First-principles data

1. K3Na2Se4I in R-3m, no. 166: r2SCAN+rVV10 density ρ 3.12 g cm⁻³, energy relative to the most stable decomposition products 28 meV per atom, cohesive energy of the solid 2.89 eV atom⁻¹
2. ScAl2In in P4/mmm, no. 123: PBEsol density ρ 4.794 g cm⁻³, average nearest-neighbor distance 2.964 Å, mean bond length at the Al site for 12-fold coordination 2.969 Å, mean bond length at the In site for 12-fold coordination 2.969 Å
3. NaLiMoO4 in P4122, no. 91: r²SCAN density ρ 3.76 g cm⁻³, cohesive energy of the solid 5.07 eV atom⁻¹
4. LiScIrGe in F-43m, no. 216: PBEsol density ρ 8.90 g cm⁻³, total DOS at the Fermi energy 0.70 per eV per atom
5. Ni2ZrSb in P63/mmc, no. 194: r²SCAN density ρ 8.68 g cm⁻³, energy relative to the most stable decomposition products 29 meV per atom, cohesive energy of the solid 4.97 eV atom⁻¹, total DOS at the Fermi energy 0.71 per eV per atom
6. RbNbPdAs2 in I-4m2: r²SCAN density ρ 5.74 g cm⁻³, energy relative to the most stable decomposition products -20 meV per atom, cohesive energy of the solid 4.08 eV atom⁻¹, total DOS at the Fermi energy 0.31 per eV per atom
7. Fe2AsSe3 in C2/m, no. 12: r²SCAN density ρ 7.27 g cm⁻³, cohesive energy of the solid 3.53 eV atom⁻¹
8. NaBi3O4I2 in Amm2, no. 38: r²SCAN density ρ 7.45 g cm⁻³, energy relative to the most stable decomposition products -16 meV per atom, cohesive energy of the solid 3.49 eV atom⁻¹
9. RbCuZrSe3 in Cmcm, no. 63: r²SCAN density ρ 5.16 g cm⁻³, energy relative to the most stable decomposition products -86 meV per atom, cohesive energy of the solid 4.32 eV atom⁻¹
10. CoTeI in Pmmn, no. 59: r2SCAN+rVV10 density ρ 6.61 g cm⁻³, energy relative to the most stable decomposition products 73 meV per atom, cohesive energy of the solid 3.13 eV atom⁻¹, total DOS at the Fermi energy 0.28 per eV per atom
11. Mn3Co20B6 in Fm-3m, no. 225: r²SCAN density ρ 8.23 g cm⁻³, energy relative to the most stable decomposition products 44 meV per atom, cohesive energy of the solid 5.01 eV atom⁻¹, total DOS at the Fermi energy 0.75 per eV per atom
12. BeB2C2 in P63/mmc, no. 194: r²SCAN density ρ 2.33 g cm⁻³, cohesive energy of the solid 6.41 eV atom⁻¹
13. LiMoF4 in P2/c, no. 13: r²SCAN density ρ 4.60 g cm⁻³, cohesive energy of the solid 4.57 eV atom⁻¹
14. YSiTe in Pnma: r²SCAN density ρ 5.34 g cm⁻³, energy relative to the most stable decomposition products 229 meV per atom, cohesive energy of the solid 4.61 eV atom⁻¹, total DOS at the Fermi energy 0.41 per eV per atom
15. Rb2PtTe2 in Immm, no. 71: PBE density ρ 5.67 g cm⁻³, cohesive energy of the solid 3.19 eV atom⁻¹
16. K2Al2Sb2O7 in R-3m, no. 166: PBEsol density ρ 3.48 g cm⁻³
17. HfTaN2 in P-6m2, no. 187: PBEsol density ρ 14.79 g cm⁻³, average nearest-neighbor distance 2.207 Å, lattice constant a 3.017 Å, unit cell dimension c 5.520 Å, ⟨dNN⟩ (Ta site, 6-fold coordination) 2.191 Å
18. Ba2NF in R-3m, no. 166: r²SCAN density ρ 5.57 g cm⁻³, cohesive energy of the solid 4.40 eV atom⁻¹
19. PtO2 in C2/m, no. 12: r²SCAN density ρ 11.25 g cm⁻³, energy relative to the most stable decomposition products 28 meV per atom, cohesive energy of the solid 4.38 eV atom⁻¹ [lab value: PtO2 (phase not stated): density 10200 kg/m³ (298 K)]
20. Sc2InTi2N3 in P3m1: PBEsol density ρ 5.64 g cm⁻³, total DOS at the Fermi energy 0.54 per eV per atom
21. Cs2RbLuF6 in Fm-3m: r2SCAN+rVV10 density ρ 4.97 g cm⁻³, cohesive energy of the solid 4.83 eV atom⁻¹
22. α-TiNBr: r²SCAN density ρ 4.12 g cm⁻³, cohesive energy of the solid 5.21 eV atom⁻¹
23. Ti2Rh6B in Fm-3m, no. 225: r²SCAN density ρ 10.00 g cm⁻³, energy relative to the most stable decomposition products -62 meV per atom, cohesive energy of the solid 6.09 eV atom⁻¹, total DOS at the Fermi energy 0.56 per eV per atom
24. GdZnPO in R-3m, no. 166: r²SCAN density ρ 6.65 g cm⁻³, energy relative to the most stable decomposition products -67 meV per atom, cohesive energy of the solid 4.98 eV atom⁻¹
25. Ca2AlTaO6 in P21/c: r²SCAN density ρ 5.77 g cm⁻³, energy relative to the most stable decomposition products -31 meV per atom, cohesive energy of the solid 6.64 eV atom⁻¹
26. TiW2Cu2 in P4/nmm: PBE density ρ 12.32 g cm⁻³, energy relative to the most stable decomposition products 13 meV per atom, cohesive energy of the solid 5.89 eV atom⁻¹, total DOS at the Fermi energy 0.39 per eV per atom
27. PbFCl-type SrBrF: rev-vdW-DF2 density ρ 4.77 g cm⁻³, energy relative to the most stable decomposition products -64 meV per atom
28. RbSO4F in P-1, no. 2: r2SCAN+rVV10 density ρ 3.24 g cm⁻³, energy relative to the most stable decomposition products 279 meV per atom, cohesive energy of the solid 3.78 eV atom⁻¹
29. NaAsS2 in P21/c, no. 14: PBE density ρ 2.72 g cm⁻³, energy relative to the most stable decomposition products -46 meV per atom, cohesive energy of the solid 3.15 eV atom⁻¹ [lab value: density 2.86 g/cm³ (monoclinic, directly measured density)]
30. Eu2AlTaO6 in R-3, no. 148: r²SCAN density ρ 8.61 g cm⁻³, energy relative to the most stable decomposition products -34 meV per atom, cohesive energy of the solid 6.63 eV atom⁻¹
31. Fe4V3O13 in R3m, no. 160: r2SCAN+U density ρ 3.39 g cm⁻³, energy relative to the most stable decomposition products 147 meV per atom
32. Li2ReO4 in Cmce, no. 64: r²SCAN density ρ 6.14 g cm⁻³, cohesive energy of the solid 5.14 eV atom⁻¹